{"compound": "tetragonal PtIn₅", "space_group": "I4/mcm, no. 140", "method": "PET-MAD-S 1.6 (machine-learned potential)", "volume of the conventional unit cell [Å³]": 554.6, "number of formula units Z": 4, "volume per atom [Å³]": 23.11}
{"compound": "L21 Au₂MnIn", "method": "DFT-PBE", "volume of the conventional unit cell (16 atoms) [Å³]": 292.3}
{"compound": "monoclinic LaGeO₂(PO₄)", "space_group": "P2₁/c, no. 14", "method": "r²SCAN+rVV10", "volume of the conventional unit cell (Z = 8) [Å³]": 887.8}
{"compound": "triclinic Ti₂TaVO₈", "space_group": "P1, no. 1", "method": "SevenNet-0 (machine-learned potential)", "volume of the conventional unit cell [Å³]": 134.1, "number of formula units Z": 1, "volume per atom [Å³]": 11.18}
{"compound": "orthorhombic SrCaPt₂Ga₄", "space_group": "Amm2, no. 38", "method": "PET-OMat-S (machine-learned potential)", "volume of the conventional unit cell [Å³]": 334.8, "number of formula units Z": 2}
{"compound": "tetragonal TiMn₂Rh₄Ge", "space_group": "P4/nmm, no. 129", "method": "DFT (r2SCAN)", "volume of the conventional unit cell [Å³]": 224.6, "number of atoms in the cell": 16, "volume per atom [Å³]": 14.04}
{"compound": "monoclinic Y₄Co₄InGa", "space_group": "C2/m, no. 12", "method": "DFT-PBEsol", "volume of the conventional unit cell [Å³]": 366.9, "number of atoms in the cell": 20}
{"compound": "monoclinic GdSbSO₂", "space_group": "Cm, no. 8", "method": "DFT-PBEsol", "volume of the conventional unit cell (Z = 4) [Å³]": 390.4, "volume per atom [Å³]": 19.52}
{"compound": "rhombohedral Pb₂ZrNbO₆", "space_group": "R3m, no. 160", "method": "SevenNet-0 (machine-learned potential)", "volume of the conventional unit cell (hexagonal axes) [Å³]": 437.6, "number of atoms in the cell": 30}
{"compound": "orthorhombic Hf₄C₃", "space_group": "Fmmm, no. 69", "method": "PET-OMat-S (machine-learned potential)", "volume of the conventional unit cell (Z = 4) [Å³]": 399.0, "volume per atom [Å³]": 14.25}
{"compound": "Mg2CdZnO4", "space_group": "I-42m", "method": "hybrid DFT (HSE06)", "volume of the conventional unit cell [Å³]": 205.5, "number of formula units Z": 2}
{"compound": "tetragonal NaMnSb", "space_group": "P4/nmm, no. 129", "method": "B3LYP", "volume of the conventional unit cell (6 atoms) [Å³]": 167.1}
{"compound": "monoclinic GeRu₂O₆", "space_group": "P2₁/c, no. 14", "method": "DFT (r2SCAN)", "volume of the conventional unit cell (Z = 8) [Å³]": 728.6, "volume per atom [Å³]": 10.12}
{"compound": "Ge2Pb5C5", "space_group": "P3m1", "method": "rev-vdW-DF2", "volume of the conventional unit cell (12 atoms) [Å³]": 226.9}
{"compound": "tetragonal TaVPt₂", "space_group": "P4/mmm, no. 123", "method": "HISS", "volume of the conventional unit cell [Å³]": 59.44, "number of atoms in the cell": 4, "volume per atom [Å³]": 14.86}
{"compound": "chalcopyrite CdGeP2", "space_group": "I-42d", "method": "hybrid DFT (HSE06)", "volume of the conventional unit cell (Z = 4) [Å³]": 359.7}